DFT results

At the r2SCAN + SOC level, Mn7Pd9 (I4/mmm) shows a magnetic anisotropy constant of -0.75 MJ/m³, a magnetic anisotropy energy of -0.16 meV per magnetic atom and a spin magnetisation of 0.22 T.
According to r2SCAN+rVV10, La2SnCl2 (P-3m1) has an electron mass (in the ab plane) of 0.40 m_e and an electron mass (along c) of 0.67 m_e.
According to r2SCAN+rVV10, SrGa2Te4 (Cccm) (temperature: 600 K) has a lattice thermal conductivity (a) of 1.4 W/(m K), a lattice thermal conductivity (b) of 0.73 W/(m K) and a lattice thermal conductivity (c) of 0.74 W/(m K).
According to HSE06 hybrid DFT, GeAs4S8 (F-43m) has a calculated band gap of 1.46 eV.
At the r2SCAN meta-GGA level, YScFe4 (F-43m) shows a plasma frequency of 3.50 eV, a rms Fermi velocity of 2.57 ×10⁵ m/s, a resistivity times mean free path of 13.3 ×10⁻¹⁶ Ω m² and a spin polarisation of current of 39 %.
According to r2SCAN meta-GGA, LaScO3 (R-3c) has an energy above hull of 22 meV/atom, a cohesive energy of 7.11 eV/atom and a density of 5.79 g/cm³. When LaScO3 (perovskite, Pnma) is measured, the density is 5.786 g/cm³ (from unit-cell volume).
At the GW (G₀W₀@r2SCAN) level, pyrochlore Nd2Zr2O7 (remark: 4f levels left out) shows a calculated band gap of 5.60 eV.
According to r2SCAN meta-GGA, Cs2KAg2F7 (I4/mmm) has a permittivity at 633 nm (ε1) of -0.51 and a permittivity at 633 nm (ε2) of 0.51.